DFT results

With HSE06 hybrid DFT, we obtain for an O vacancy in delafossite AgInO2 in R-3m, rhombohedral (remark: further charges may be stable) a transition level ε(+2/+1) measured from the VBM of 0.38 eV, a transition level ε(+2/+1) measured down from the CBM of 1.24 eV, a transition level ε(+1/0) measured from the VBM of 0.93 eV and a transition level ε(+1/0) measured down from the CBM of 0.69 eV.

Calculations on a Ga-on-Zn antisite in spinel ZnGa2O4 with HSE06 hybrid DFT (remark: further charges may be stable) yield a transition level ε(+1/0) measured from the VBM of 4.37 eV and a transition level ε(+1/0) measured down from the CBM of 0.03 eV.

With r²SCAN+rVV10 with HSE06 band edges, we obtain for Fe substituting for Mg in CaMg2Bi2 in P-3m1, trigonal a transition level ε(+1/0) measured from the VBM of 0.00 eV, a transition level ε(+1/0) measured down from the CBM of 1.12 eV, a transition level ε(0/-1) measured from the VBM of 0.59 eV and a transition level ε(0/-1) measured down from the CBM of 0.53 eV.

With PBE0, we obtain for F substituting for O adjacent to C substituting for O in m-HfO2 (remark: C_O–F_O(+5) may not be converged) a transition level ε(+5/+4) measured from the VBM of 2.55 eV.

With HSE06 hybrid DFT, we obtain for In on Cd's site in Cd2ZnSe2S in Cmc21 a transition level ε(+1/0) measured from the VBM of 2.00 eV and a transition level ε(+1/0) measured down from the CBM of 0.02 eV.

With r²SCAN+rVV10 with HSE06 band edges, we obtain for O substituting for Sb in ordered In0.5Al0.5Sb in I-42d, tetragonal (remark: further charges may be stable) a transition level ε(+1/-1) measured from the VBM of 0.39 eV and a transition level ε(+1/-1) measured down from the CBM of 0.94 eV.

With HSE06 hybrid DFT, we obtain for Ni substituting for Zr in K2NiF4-type Ba2ZrO4 (remark: further charges may be stable) a transition level ε(0/-1) measured from the VBM of 0.96 eV, a transition level ε(0/-1) measured down from the CBM of 3.64 eV, a transition level ε(-1/-2) measured from the VBM of 1.63 eV and a transition level ε(-1/-2) measured down from the CBM of 2.97 eV.

Calculations on a Mg self-interstitial in Ca2MgAs2 in Cmc2_1, orthorhombic with HSE06 hybrid DFT (remark: further charges may be stable) yield a transition level ε(+2/+1) measured from the VBM of 1.81 eV, a transition level ε(+2/+1) measured down from the CBM of 0.09 eV, a transition level ε(+1/0) measured from the VBM of 1.87 eV and a transition level ε(+1/0) measured down from the CBM of 0.02 eV.

With r²SCAN with HSE06 band edges, we obtain for Ti substituting for Ta in 6H-Ba4Ta2O9 in P6_3/m, hexagonal a transition level ε(+1/0) measured from the VBM of 1.35 eV, a transition level ε(+1/0) measured down from the CBM of 4.24 eV, a transition level ε(0/-1) measured from the VBM of 1.54 eV and a transition level ε(0/-1) measured down from the CBM of 4.05 eV.

With r2SCAN meta-GGA, we obtain for Ge substituting for Al adjacent to Ge substituting for Al in sapphire (Al2O3) a transition level ε(+2/0) measured from the VBM of 4.26 eV and a transition level ε(0/-2) measured from the VBM of 5.27 eV.

With HSE06 hybrid DFT, we obtain for a K self-interstitial in K2CdO2 in Pbcn, orthorhombic a transition level ε(+1/0) measured from the VBM of 2.67 eV and a transition level ε(+1/0) measured down from the CBM of 0.06 eV.

With DD-RSH-CAM, we obtain for a Ga-on-Ca antisite in CaGa2S4 in Fddd, orthorhombic (Wyckoff position 8a (0.12, 0.12, 0.12)) a transition level ε(+1/0) measured from the VBM of 1.87 eV, a transition level ε(+1/0) measured down from the CBM of 2.82 eV, a transition level ε(0/-1) measured from the VBM of 1.92 eV and a transition level ε(0/-1) measured down from the CBM of 2.77 eV.